formula & space group & system & method & remark & result \\
\hline
TlBiW2O8 & C2/c & - & r2SCAN shifted to the HSE06 gap & - & index of refraction along c at a wavelength of 589 nm 2.38; refractive index along a* (λ = 589 nm) 2.39; nb(589 nm) 2.48 \\
W68Fe16Mo16 metallic glass & - & - & r2SCAN & a learned potential made the glass; some cells are partly ordered & isochoric specific heat capacity from harmonic phonons at 500 K 0.164 J/g·K; isochoric specific heat capacity from harmonic phonons at 600 K 0.165 J/g·K \\
half-Heusler PdSbY & - & n-type conduction & HSE06+SOC & - & maximum PF/τ at 300 K 22 ×10¹⁰ W/(m K² s); maximum PF/τ at 600 K 53 ×10¹⁰ W/(m K² s); maximum PF/τ at 900 K 88 ×10¹⁰ W/(m K² s) \\
Ba6IrCu2 & Pnnm & - & r2SCAN & - & electronic DOS at the Fermi energy 0.54 per eV per atom \\